{"formula": "Ba2SrWO6", "sg": "No. 148", "xc": "r2SCAN meta-GGA", "energy above the convex hull [meV per atom]": 0.0, "crystal binding energy relative to isolated atoms [eV atom⁻¹]": 6.08, "crystal density [g/cm^3]": 6.73, "formation energy with SOC [eV atom⁻¹]": -2.989}
{"formula": "ordered Hf0.75Zr0.25", "sg": "No. 194", "case": "(10-11) slab", "xc": "r2SCAN meta-GGA", "E_surf [J m⁻²]": 2.05}
{"formula": "InAlP (In fraction 0.4375)–InAlAs (In fraction 0.125) heterointerface grown on AlAs(001)", "xc": "HSE06 + spin-orbit coupling", "VBO (In0.4375Al0.5625P − In0.125Al0.875As) [eV]": -0.370, "computed Eg(In0.4375Al0.5625P) [eV]": 2.153, "computed Eg(In0.125Al0.875As) [eV]": 1.890}
{"formula": "MgNiTi2O6", "sg": "No. 146", "xc": "GW (G₀W₀@r2SCAN)", "computed minimum direct band gap [eV]": 4.23, "Z factor at the valence band edge": 0.67, "quasiparticle renormalization factor Z at the CBM": 0.70}
{"formula": "Ca3YTe4", "sg": "No. 123", "xc": "r2SCAN meta-GGA", "B0 [GPa]": 46}
{"formula": "PbCdI4", "sg": "No. 12", "case": "2D sheet, 2-layer-thick film", "xc": "HSE06+D3", "cleaving energy [J m⁻²]": 0.13}
{"formula": "LaTa2Fe9", "sg": "No. 166", "xc": "r2SCAN meta-GGA", "principal EFG component Vzz at the La site [×10²¹ V/m²]": -7.75, "EFG asymmetry parameter η at the La site": 0.00, "magnitude of the La quadrupole coupling constant [MHz]": 38.6, "La NQR frequency ν_NQR (highest line) [MHz]": 8.27, "principal EFG component Vzz at the Ta site [×10²¹ V/m²]": 4.31, "EFG asymmetry parameter η at the Ta site": 0.00}
{"formula": "Hf3Rh2CuAl3", "sg": "P-62m", "xc": "r2SCAN meta-GGA", "remark": "metallic, and in good metals electrons carry most of the heat", "ratio of bulk modulus to shear modulus": 2.08, "longitudinal wave velocity [km s⁻¹]": 5.15, "transverse sound velocity [km s⁻¹]": 2.79, "average sound velocity [km s⁻¹]": 3.11, "Debye temperature θD [K]": 363, "minimum lattice thermal conductivity [W/m·K]": 0.92}
{"formula": "CuGe3P4", "sg": "Pmn21", "xc": "r2SCAN meta-GGA", "unscreened Drude plasma energy [eV]": 3.57, "smallest principal Drude plasma energy ħω_p [eV]": 0.94, "lowest plasmon energy [eV]": 1.54, "photon-energy span of the clear window above the plasmon [eV]": 0.00, "absorptance averaged over the solar spectrum in the opaque limit [%]": 57, "T_lum (film thickness 10 nm) [%]": 32}
{"formula": "NiSi", "case": "(001) film, about 11 Å thick, with Ir for the outermost Ni", "xc": "optB88-vdW", "work function [eV]": 4.98}
{"formula": "Ba7TiN6", "sg": "Pbcn", "xc": "r2SCAN meta-GGA", "crystal density [g/cm^3]": 5.79, "energy above the convex hull of competing phases [meV per atom]": 35, "crystal binding energy relative to isolated atoms [eV atom⁻¹]": 4.28}
{"formula": "HoAu", "sg": "No. 221", "xc": "r2SCAN meta-GGA", "Im ε_inter at ħω = 0.5 eV": 41, "Im ε_inter at ħω = 0.75 eV": 41, "Im ε_inter at ħω = 1 eV": 40, "Im ε_inter at ħω = 1.25 eV": 18, "Im ε_inter at ħω = 1.5 eV": 8.1, "Im ε_inter at ħω = 2 eV": 5.2}
{"formula": "amorphous 30.8Nb2O5–23.1Ta2O5–46.2TiO2 (mol%)", "xc": "r2SCAN+rVV10", "remark": "a learned potential made the glass", "⟨Z*⟩ of Nb [e]": 6.36, "⟨Z*⟩ of O [e]": -2.60, "⟨Z*⟩ of Ta [e]": 6.55, "⟨Z*⟩ of Ti [e]": 5.34}
{"formula": "PbSnTe2", "sg": "No. 38", "case": "2D sheet, 3-layer-thick film", "xc": "r2SCAN+rVV10", "cleaving energy [J m⁻²]": 0.49}
{"formula": "Sr2CaPt2", "sg": "No. 127", "xc": "r2SCAN meta-GGA", "density of states at the Fermi level [per eV per atom]": 0.20}
{"formula": "MgNb4Se8", "sg": "No. 12", "xc": "r2SCAN meta-GGA", "first-neighbor distance r(Nb–Se) [Å]": 2.54, "first-neighbor distance r(Mg–Se) [Å]": 2.66}